Calculated properties

crystal	symmetry	theory	conventional cell volume [Å³]	number of formula units Z	volume per atom [Å³]
Zn3HfS5	No. 6	r2SCAN+rVV10	182.8	1	20.31